SevenNet-0 (machine-learned potential) predicts that CoNiP (P4/nmm) has a unit cell volume of 68.33 Å³ and a number of atoms in the cell of 6. MACE-MPA-0 (machine-learned potential) predicts that CoFeMn2 (Cm) has a unit cell volume of 84.32 Å³ and a number of atoms in the cell of 8. HSE06 predicts that Ag3CuIn2 (Pm) has a unit cell volume of 109.6 Å³ and a number of formula units Z of 1. MACE-MPA-0 (machine-learned potential) gives BiCu3O4 (I-42m) a unit cell volume of 191.3 Å³ and a number of formula units Z of 2. r²SCAN predicts that Ni2PtRu (I-4m2) has a unit cell volume (8 atoms) of 100.2 Å³ and a volume per atom of 12.52 Å³. PBEsol predicts that Si2GeN4 (Fd-3m) has a unit cell volume of 497.1 Å³ and a number of formula units Z of 8. PBEsol gives AlO2Rb (I-42d) a unit cell volume (16 atoms) of 245.1 Å³. r²SCAN+rVV10 predicts that GeO5SrTi (P21/c) has a unit cell volume of 404.2 Å³, a number of formula units Z of 4 and a volume per atom of 12.63 Å³. r²SCAN+rVV10 predicts that ScTe5 (Cmcm) has a unit cell volume (Z = 4) of 805.2 Å³. PBEsol gives Au2CrNi (I-4m2) a unit cell volume (8 atoms) of 115.5 Å³. SevenNet-0+D3(BJ) (machine-learned potential) predicts that As2F2O6Ti (P-3m1) has a unit cell volume of 161.8 Å³, a number of atoms in the cell of 11 and a volume per atom of 14.71 Å³. rVV10 predicts that VSn3S7Se (P3m1) has a unit cell volume (Z = 1) of 272.3 Å³.